Calculations on MgFe2Mo2O8Cl2 [C2/m, no. 12] with Boltzmann equation in r2SCAN+U (remark: without scattering by spins) yield a ratio of the best direction's lattice thermal conductivity to the worst's at 300 K by the Boltzmann equation in r2SCAN+U of 1.10, a lattice thermal conductivity in its worst direction at 300 K by the Boltzmann equation in r2SCAN+U of 1.83 W/(m K) and a mean lattice thermal conductivity in r2SCAN+U at 300 K of 1.92 W/(m K). With DFT-HSE06, we obtain for C14H10N2 [P21/c, no. 14] a calculated band gap of 3.32 eV. With DFT-r2SCAN, we obtain for Sr4AgIn [P21/m, no. 11] a states at the Fermi level per eV per atom of its element (Sr 4d) of 0.65, a states at the Fermi level per eV per atom of its element (Ag 4d) of 0.020 and a states at the Fermi level per eV per atom of its element (In 5s) of 0.030. Calculations on MgAl2Se4 [Fd-3m] with DD-RSH-CAM yield a calculated band gap of 2.88 eV. Calculations on the (001) surface of SrMg4Ag2 [P42/mnm] (9.1 Å film) with DFT-PBEsol yield a work function of 3.44 eV. Calculations on a cubic Ir2P (111)/orthorhombic RuGa2 (001) junction with r2SCAN+rVV10 (remark: this method failed a lab check: work of separation) yield a work of separation of 3.68 J/m². Calculations on CuAuGe [Pmm2, no. 25] with DFT-r2SCAN yield a volume of 17.4 Å³/atom. Calculations on ordered PbZr0.4Ti0.6O3 [Pmm2, no. 25] with DFT-r2SCAN yield a field gradient Vzz (Zr) of -6.35 ×10²¹ V/m², a field gradient's asymmetry (Zr) of 0.24, a quadrupole coupling size (Zr) of 27.0 MHz and a highest NQR line (Zr) of 8.01 MHz. Calculations on Fe2CrMn [Fm-3m, no. 225] with DFT-r2SCAN (remark: doubtful) yield a volume of 12.3 Å³/atom. Calculations on a-Si–Al–O–N (28.8 at.% Si, 10.7 at.% Al, 34.5 at.% O and 26 at.% N) with r2SCAN+rVV10 (remark: a learned potential made the glass; this method failed its lab check; its conductivities tend to be low) yield a Allen-Feldman thermal conductivity (100 K) of 0.483 W/(m K), a Allen-Feldman thermal conductivity (150 K) of 0.753 W/(m K), a Allen-Feldman thermal conductivity (200 K) of 0.955 W/(m K), a Allen-Feldman thermal conductivity (250 K) of 1.11 W/(m K), a Allen-Feldman thermal conductivity (400 K) of 1.37 W/(m K) and a Allen-Feldman thermal conductivity (500 K) of 1.47 W/(m K). With r2SCAN+rVV10, we obtain for C10H8O5 [P-1] an elastic constant (C11) of 19.5 GPa, an elastic constant (C12) of 6.8 GPa, an elastic constant (C13) of 11.1 GPa, an elastic constant (C22) of 78.9 GPa, an elastic constant (C23) of 10.8 GPa and an elastic constant (C33) of 28.1 GPa. Calculations on a (101)-oriented surface of LaAu2GaSn [P4/nmm, no. 129] (terminated by half a layer of La, with AuGa beneath) with DFT-r2SCAN yield a work function of 3.40 eV. With r2SCAN+rVV10, we obtain for a-As3Se7 (remark: a learned potential made the glass) an electronic dielectric constant of 8.08 and a static dielectric constant of 11.3. Calculations on a gallium atom occupying a germanium lattice site in delta-GeS2 [I41/acd, no. 142] (at the chemical potential limit most favorable to the defect) with r2SCAN+rVV10 with HSE06 band edges (remark: further charges may be stable) yield a formation energy with Fermi level at valence band top (charge +3) of 1.48 eV, a formation energy with Fermi level at valence band top (charge +1) of 1.15 eV, a formation energy with Fermi level at valence band top (charge 0) of 1.09 eV and a formation energy with Fermi level at valence band top (charge -1) of 2.06 eV. With DFT-r2SCAN, we obtain for Zn2BPN4 [I-4, no. 82] a shear modulus of 153 GPa and a Young's modulus of 381 GPa. With DFT-r2SCAN, we obtain for CsBa2Nb3O10 [P4/mmm] a mean longitudinal polar phonon of 63 meV. Calculations on Ni3SnTe5 [P2/m] with DFT-r2SCAN yield a states at Fermi level with spin-orbit coupling of 0.56 per eV per atom. With r2SCAN+rVV10, we obtain for AlSbSe3 [Cmc21] (remark: elastically unstable) an elastic constant (C44) of -3.4 GPa, an elastic constant (C55) of 21.1 GPa and an elastic constant (C66) of -6.8 GPa. With r2SCAN+rVV10, we obtain for P3121 Te(10-10) on Pm-3m CsAu(100) a work of separation of 0.77 J/m², a shortest distance across of 2.58 Å and an interface dipole of 0.48 eV. With r2SCAN with HSE06 band edges, we obtain for a manganese atom occupying a titanium lattice site in TiSi2O6 [C2/c, no. 15] (at the chemical potential limit most favorable to the defect) (remark: further charges may be stable) a formation energy with Fermi level at valence band top (charge -1) of 3.92 eV and a formation energy with Fermi level at valence band top (charge -2) of 8.51 eV. With DFT-r2SCAN, we obtain for Ba4Sr2Lu3Bi3O18 [Cm, no. 8] (remark: without LO-TO splitting) a highest zone-center phonon of 686 cm-1. Calculations on C4H12Br6O4Ta2 [P-1, no. 2] with HSE12+SOC yield a calculated band gap of 3.88 eV. Calculations on BaNiIn4 [Pmma, no. 51] with DFT-r2SCAN yield a unscreened plasma energy of free electrons of 3.78 eV, a least unscreened plasma energy over polarisations of 3.44 eV, a lowest plasmon of 10.96 eV, a plasmonic quality −ε1/ε2 at 633 nm of 0.26, a sunlight absorbed by an opaque piece of 38 % and a daylight through a 10 nm film of 21 %. Calculations on Sc3FeO [Pm-3m, no. 221] ((111) in-plane biaxial strain of -1%) with DFT-r2SCAN yield a density of states within about 0.2 eV of the Fermi level of 0.922 states/eV per atom, a spin polarisation near the Fermi level of 40.02 %, a largest spin moment on one atom of 2.851 μB, an energy relative to the unstrained cell of 2.163 meV/atom and a mean in-plane stress, positive in tension of -2.242 GPa.